Simulation summary

Calculations on CoPt$_2$Cu in Pmmm with DFT (r2SCAN) yield an energy above hull of 0.0 meV/atom, a cohesive energy of 5.16 eV/atom, a states at Fermi level of 0.56 per eV per atom, an unenhanced Sommerfeld coefficient of 5.32 mJ/(mol K²), a density of 15.81 g/cm³ and a formation energy with spin-orbit coupling of -0.151 eV/atom. With DFT (r2SCAN), we obtain for Sr5Zn2Sn5 in C2/m an energy above hull of 107 meV/atom, a cohesive energy of 2.95 eV/atom, a states at Fermi level of 0.36 per eV per atom, an unenhanced Sommerfeld coefficient of 10.1 mJ/(mol K²), a density of 5.05 g/cm³ and a formation energy with spin-orbit coupling of -0.603 eV/atom. With PBEsol+DMFT, we obtain for ZrNbTa$_2$Ge$_2$ in P4mm an electronic heat capacity coefficient γ of 6.996 mJ/(mol K²). With DFT (r2SCAN), we obtain for Cu$_2$ZnGa in Fm$\bar{3}$m an energy above hull of 39 meV/atom, a cohesive energy of 3.11 eV/atom, a states at Fermi level of 0.18 per eV per atom, an unenhanced Sommerfeld coefficient of 1.68 mJ/(mol K²) and a density of 8.55 g/cm³.